trigonal elemental selenium, +3.38% [0001]/[1-100] shear strain by rev-vdW-DF2 (remark: doubtful: two programs disagree under rev-vdW-DF2) → calculated bandgap energy 0.51 eV [measured: unstrained Se (P3121): band gap 1.74 eV]
YNiAl in Pbcm by r²SCAN → per-atom electron population of the occupied Y(4d) states 2.1, Y 4d-band center vs. EF (occupied states) -2.03 eV, per-atom electron population of the occupied Ni(3d) states 8.9, Ni 3d-band center vs. EF (occupied states) -2.04 eV, per-atom electron population of the occupied Al(3p) states 2.4, Al 3p-band center vs. EF (occupied states) -3.00 eV
Ti3Ge2 in P4/mbm, (201) surface by r²SCAN → vacuum work function 4.39 eV
BaSb2Se4 in P21/c, Sb on Se's site, site 4e at 0.4 0.08 0.4, in the growth that favours it most by r2SCAN+rVV10 with HSE06 band edges (remark: further charges may be stable) → ΔHf (EF = E_VBM + Eg/2) 1.02 eV
C12H18N6O in C2/c by r2SCAN+rVV10 → formation energy per atom -0.11 eV/atom
Ti3Ga on AlGaN2(000-1) by r2SCAN with HSE06 band edges (remark: this method failed its lab check) → n-type barrier height 1.19 eV, p-type barrier height 2.99 eV
In2NpBr4Cl2 in C2/m by r2SCAN+U → absolute value of eQV_zz/h at the bromine nucleus 60.2 MHz, highest Br NQR frequency 32.0 MHz, electric field gradient Vzz at Cl 6.15 ×10²¹ V/m², electric field gradient asymmetry η at the chlorine nucleus 0.33, absolute value of eQV_zz/h at the chlorine nucleus 12.1 MHz, highest Cl NQR frequency 6.18 MHz
La2Au2In in P4/mbm by r²SCAN → λ_dip (reflectance) 410 nm, reflectivity at the dip 41 %
ordered Sn0.8Ge0.2Te in I4 by r2SCAN+rVV10 shifted to the HSE06 gap → refractive index in the long-wavelength limit 6.61, high-frequency dielectric constant 43.8, refractive index at 589 nm 3.66, long-wavelength Δn 0.989, 589 nm birefringence 1.990, photon energy hν at the 1 per micron onset of direct absorption 0.63 eV
EuPdSi in P2_13 by r²SCAN → electric field gradient Vzz at Eu 0.12 ×10²¹ V/m², electric field gradient asymmetry η at the europium nucleus 0.00, absolute value of eQV_zz/h at the europium nucleus 2.54 MHz, highest Eu NQR frequency 0.763 MHz, electric field gradient Vzz at Pd 9.54 ×10²¹ V/m², electric field gradient asymmetry η at the palladium nucleus 0.00
CsLiHgTe2 in I-4m2, Te monovacancy (VTe), at the allowed chemical potentials that minimize its formation energy by r2SCAN+rVV10 with HSE06 band edges → formation energy at the VBM for charge state +2 -0.12 eV, formation energy at the VBM for charge state 0 0.99 eV, formation energy at the VBM for charge state -1 2.26 eV, formation energy at the VBM for charge state -2 3.54 eV
AgCuIn2S4 in I-4, holes by HSE06 + spin-orbit coupling → largest ratio of power factor to scattering time at 300 K 17 ×10¹⁰ W/(m K² s), largest ratio of power factor to scattering time at 600 K 43 ×10¹⁰ W/(m K² s), largest ratio of power factor to scattering time at 900 K 65 ×10¹⁰ W/(m K² s)
Co8Pt in I4/mmm, (301) surface by r²SCAN → vacuum work function 5.03 eV
V2H contact on 3C-SiC(110) by r²SCAN → interface energy E_int 0.91 J m⁻²
BaSn3O4 (11-20) in P-62c, outermost layer a half-occupied layer of Sn, subsurface Sn, a half-occupied layer of O, O, a half-occupied layer of Sn and BaO, from the bulk band edges by r²SCAN → surface electron affinity χ 3.01 eV
CsSbBrF3 in P-1 by r²SCAN → average volume of cesium atoms by Bader partitioning 37.2 Å³, average volume of antimony atoms by Bader partitioning 19.8 Å³, average volume of bromine atoms by Bader partitioning 41.9 Å³, average volume of fluorine atoms by Bader partitioning 16.4 Å³